Calculated properties

Compound; Symmetry; System; Functional; Result
Ti3Ir4Al8; Fm-3m; -; r²SCAN; "energy above the convex hull 0.0 meV/atom; cohesive energy per atom 5.65 eV/atom; density of states at the Fermi level 0.33 per eV per atom; unrenormalised electronic heat capacity coefficient 11.6 mJ/(mol K²); ρ 8.41 g/cm3; formation energy per atom including spin-orbit coupling -0.896 eV/atom"
CeNaSe2; R-3m, No. 166; -; r2SCAN+rVV10; "phonon entropy Sph(50 K) 19.2 J/(mol K); phonon entropy Sph(100 K) 60.4 J/(mol K); phonon entropy Sph(200 K) 120.0 J/(mol K); phonon entropy Sph(298 K) 157.6 J/(mol K); phonon entropy Sph(600 K) 226.4 J/(mol K); phonon entropy Sph(1000 K) 277.2 J/(mol K)"
LaPt2Al; Pnma; -; r²SCAN; "energy above the convex hull 0.0 meV/atom; cohesive energy per atom 5.95 eV/atom; density of states at the Fermi level 0.57 per eV per atom; unrenormalised electronic heat capacity coefficient 5.36 mJ/(mol K²); ρ 11.11 g/cm3; formation energy per atom including spin-orbit coupling -1.195 eV/atom"
RhCrAlO6; P42nm, No. 102; -; r²SCAN; "phonon entropy Sph(50 K) 2.7 J/(mol K); phonon entropy Sph(100 K) 18.0 J/(mol K); phonon entropy Sph(200 K) 69.3 J/(mol K); phonon entropy Sph(298 K) 124.2 J/(mol K); phonon entropy Sph(600 K) 252.0 J/(mol K); phonon entropy Sph(1000 K) 360.0 J/(mol K)"
Bi2TiO5; Cmc21; -; r²SCAN; "phonon entropy Sph(50 K) 26.4 J/(mol K); phonon entropy Sph(100 K) 70.4 J/(mol K); phonon entropy Sph(200 K) 147.2 J/(mol K); phonon entropy Sph(298 K) 206.4 J/(mol K); phonon entropy Sph(600 K) 328.8 J/(mol K); phonon entropy Sph(1000 K) 427.2 J/(mol K)"
Rh5MnNb4; P4/mmm, No. 123; -; r²SCAN; "energy above the convex hull 11 meV/atom; cohesive energy per atom 6.06 eV/atom; density of states at the Fermi level 0.77 per eV per atom; unrenormalised electronic heat capacity coefficient 18.2 mJ/(mol K²); ρ 10.21 g/cm3"
In5Pt; P21/m, No. 11; -; r²SCAN; "energy above the convex hull 55 meV/atom; cohesive energy per atom 3.20 eV/atom; density of states at the Fermi level 0.39 per eV per atom; unrenormalised electronic heat capacity coefficient 5.46 mJ/(mol K²); ρ 9.05 g/cm3; formation energy per atom including spin-orbit coupling -0.246 eV/atom"
Hf2NbIn; Fm-3m; double counting: fixed, bands: pbesol, kelvin: 600; PBEsol+DMFT at 600 K with a fixed double counting; "magnetic-ion character at the poorer band edge in DMFT, set to 0 if gapless or if a wide band determines the gap 0.00 %; electronic heat capacity coefficient by DMFT 8.44 mJ/(mol K²)"
NbO2I; Pnma, No. 62; -; r2SCAN+rVV10; "phonon entropy Sph(50 K) 12.0 J/(mol K); phonon entropy Sph(100 K) 34.4 J/(mol K); phonon entropy Sph(200 K) 73.6 J/(mol K); phonon entropy Sph(298 K) 103.6 J/(mol K); phonon entropy Sph(600 K) 165.2 J/(mol K); phonon entropy Sph(1000 K) 214.0 J/(mol K)"
Ca3Sr8Ba3; C2/m, No. 12; -; r²SCAN; "energy above the convex hull 60 meV/atom; cohesive energy per atom 1.86 eV/atom; density of states at the Fermi level 0.87 per eV per atom; unrenormalised electronic heat capacity coefficient 28.7 mJ/(mol K²); ρ 2.59 g/cm3"
RuYPO; P4/nmm, No. 129; -; PBEsol+DMFT; electronic specific-heat coefficient γ 3.944 mJ/(mol K²)
InRhBaGe; P4/nmm, No. 129; -; r²SCAN; "energy above the convex hull 108 meV/atom; cohesive energy per atom 4.09 eV/atom; density of states at the Fermi level 0.26 per eV per atom; unrenormalised electronic heat capacity coefficient 2.44 mJ/(mol K²); ρ 6.48 g/cm3"